| crystal | space group | theory | result |
|---|---|---|---|
| Si4GeC3 | Cm, no. 8 | HSE06 | unit cell volume 204.7 Å³; number of formula units Z 2 |
| NaBiSe2 | R-3m | PET-OMat-S (machine-learned potential) | unit cell volume (hexagonal axes) 331.1 Å³; number of formula units Z 3 |
| Ti8Rh7Bi8 | F-43m, no. 216 | r2SCAN+rVV10 | unit cell volume 1880 Å³; number of atoms in the cell 92 |
| YLuAsBi | R3m, no. 160 | MACE-MPA-0 (machine-learned potential) | unit cell volume (hexagonal axes) 326.6 Å³; number of formula units Z 3 |